Simulation summary

Q: What does DFT (PBEsol) give for SbGa2P2As in Imm2?
A: The unit cell volume is 290.2 Å³, the number of formula units Z is 2 and the volume per atom is 24.19 Å³.

Q: What does SevenNet-l3i5+D3(BJ) (machine-learned potential) give for monoclinic Cd<sub>4</sub>GeSiO<sub>8</sub> in P2/m?
A: The unit cell volume is 160.2 Å³, the number of formula units Z is 1 and the volume per atom is 11.44 Å³.

Task: estimate the r²SCAN+D3(BJ) result for tetragonal Ni<sub>5</sub>AlSe<sub>2</sub> in I4/mmm.
Answer: unit cell volume 226.9 Å³ and number of atoms in the cell 16

Q: What does r²SCAN+rVV10 give for hexagonal NbWS<sub>4</sub> in P-6m2?
A: The unit cell volume (Z = 1) is 113.0 Å³.